[r²SCAN+rVV10] rock-salt SnSe: colour CIELAB (L*) = 84, colour CIELAB (a*) = -2, colour CIELAB (b*) = -3, colour CIELAB (C*) = 4
[rVV10] titanium telluride (TiTe3) (P2_1/m, monoclinic): formation energy = -0.43 eV per atom
[r²SCAN with HSE06 band edges] barium magnesium arsenide (BaMg5As4) (P-3m1, trigonal), missing magnesium atom (VMg), defect at 2d (1/3, 2/3, 0.66), optimal synthesis conditions for its formation (remark: further charges may be stable): formation energy with Fermi level at valence band top (charge +4) = 1.90 eV, formation energy with Fermi level at valence band top (charge +3) = 2.02 eV, formation energy with Fermi level at valence band top (charge +2) = 2.26 eV, formation energy with Fermi level at valence band top (charge -1) = 2.02 eV, formation energy with Fermi level at valence band top (charge -2) = 2.07 eV
[r²SCAN+rVV10] MoSeS (P-6m2, hexagonal), evaluated at temperature T = 300 K: median speed (heat carriers along the best direction) = 2.9 km/s, median lifetime (heat carriers along the best direction) = 34 ps
[r²SCAN+U] barium magnesium tungsten oxide (Ba3MgW2O9) (C2, monoclinic): distance to the next valence band of its spin = 0.13 eV
[r²SCAN+rVV10 with independent particles and r²SCAN+rVV10's gap, at 589 nm] B1 KCl, at the r2SCAN+rVV10 geometry: refractive index = 1.60, birefringence = 0.000; vs experiment: refractive index 1.49 (at 1064 nm)
[HSE06] stannite Cu2HgSnSe4 (I-42m): calculated band gap = 0.29 eV; vs experiment: band gap 0.17 eV (stannite, 300 K, direct)
[MS0] Cs2CdS2 (Ibam) (remark: doubtful: it includes the strain energy of another functional's geometry): formation energy = -1.10 eV per atom
[r2SCAN] Nb2Cu3Zn (P63/mmc): magnetisation = 0.31 T, spin polarisation at Fermi level = -46 %
[r²SCAN+rVV10] WSe2 monolayer on a Td-MoTe2 electrode: unrelaxed work of separation = 0.273 J/m², spacing = 3.522 Å, work function of the contact = 4.644 eV, change of vacuum level on adding the sheet = 0.038 eV
[r²SCAN + SOC] C11H6ClN4O3Re (P-1): valence spin splitting = 0.00 meV, valence spin splitting coefficient α = 0.00 eV Å, conduction spin splitting = 0.00 meV, conduction spin splitting coefficient α = 0.00 eV Å
[r²SCAN+rVV10] AgTe2Se (I4mm, tetragonal): colour CIELAB (L*) = 88, colour CIELAB (a*) = 3, colour CIELAB (b*) = -3, colour CIELAB (C*) = 4